Computed values

## rhombohedral Hg5S2Se3 (space group R3m, No. 160)
rev-vdW-DF2 results
formation energy per atom: -0.17 eV atom⁻¹